DFT results

[r²SCAN+rVV10] NpTl₂O₂Cl₄ (#12): ΔEf = -1.9 eV atom⁻¹
[HSE06] MnTeF (P3m1) (remark: not the ground state; doubtful: it includes the strain energy of another functional's geometry): ΔEf = -1.4 eV atom⁻¹
[SCAN+rVV10] Ga3AlSe3S (P3m1) (remark: doubtful: it includes the strain energy of another functional's geometry): ΔEf = -0.7 eV atom⁻¹
[r2SCAN] Ca13La3O14 (P4mm): ΔEf = -3.0 eV atom⁻¹
[r2SCAN] KTbC₂O₆ (#15): ΔEf = -2.3 eV atom⁻¹
[r2SCAN] MnCuKSe₃ (#11): ΔEf = -0.8 eV atom⁻¹
[r2SCAN] PdNiSrSi (#160): ΔEf = -0.6 eV atom⁻¹
[r²SCAN+rVV10] C₅H₅O₂N₃ (#11): ΔEf = -0.1 eV atom⁻¹
[r2SCAN] Al₃Au₅Y₂ (#36): ΔEf = -0.7 eV atom⁻¹
[r2SCAN] ordered ScIn₀.₈Ga₀.₂ (#123): ΔEf = -0.6 eV atom⁻¹
[LDA] ordered PbS₀.₇₅Se₀.₂₅ (#47): ΔEf = -0.6 eV atom⁻¹
[r2SCAN] GePN₃ (#9): ΔEf = -0.3 eV atom⁻¹
[PBEsol] Zn₂SrMgO₄ (#121): ΔEf = -2.0 eV atom⁻¹
[PBEsol] Ge5Si2C (Cmm2): ΔEf = 0.3 eV atom⁻¹
[PBEsol] Pd₂AuNi₃Cr₂ (#69): ΔEf = 0.1 eV atom⁻¹
[PBEsol] Zr₃Nb₂HfGeSi₂ (#38): ΔEf = -0.6 eV atom⁻¹
[PET-MAD-S 1.6 (machine-learned potential)] ordered Sn₀.₁₂₅Ge₀.₈₇₅ (#156): ΔEf = 0.0 eV atom⁻¹
[HSE06] Rb₂Ti₂O₅ (rubidium dititanate) (#12): ΔEf = -2.8 eV atom⁻¹
[r²SCAN+rVV10] Li3BaSb2 (C2/m): ΔEf = -0.9 eV atom⁻¹
[r2SCAN] ordered Hf₁.₅Zr₀.₅BiP (#156): ΔEf = -1.0 eV atom⁻¹
[PET-OMat-S (machine-learned potential)] Fe2AlS2 (I4/mmm): ΔEf = -0.2 eV atom⁻¹
[r²SCAN+U] ZrPuBa₂O₆ (#225): ΔEf = -3.5 eV atom⁻¹
[PBE+U] Ga₄Ni₃O₆F₆ (#217): ΔEf = -1.9 eV atom⁻¹
[r²SCAN+U] mullite-type Mn₂PrO₅: ΔEf = -2.6 eV atom⁻¹